Computed values

formula, symmetry, system, functional, result
Y2AuMg, Fm-3m, -, HSE, calculated band gap 0.00 eV
Ca2NiRh3Sn4, P-4m2, -, r²SCAN, Fermi-level density of states 0.68 per eV per atom
BaYPt2, "P4/mmm, no. 123", -, GGA-PBEsol, resistivity ρ at 300 K 14.4 μΩ-cm
Cu2MgSiSe4, "I-42m, no. 121", T = 600 K, r²SCAN, median mean free path of heat carriers 53 nm; v_median of heat-carrying phonons 2.3 km/s; thermal-conductivity-weighted median phonon lifetime 19 ps